V2MnRu3 (P4/mmm) | r²SCAN | C11 398 GPa | C12 165 GPa | C13 150 GPa | C33 302 GPa | C44 111 GPa | C66 127 GPa
SrTi3Bi4 (Fmmm) | r²SCAN+rVV10 | C44 31.2 GPa | C55 36.2 GPa | C66 49.4 GPa
HfTa(PO4)3 (R3c) | r²SCAN | C11 222 GPa | C12 111 GPa | C13 87.8 GPa | C33 79.9 GPa | C44 60.3 GPa | C14 -15.6 GPa
C10H13BiCl2O2 (P-1) | r²SCAN+rVV10 | C11 18.4 GPa | C12 11.6 GPa | C13 9.0 GPa | C22 15.5 GPa | C23 9.3 GPa | C33 25.6 GPa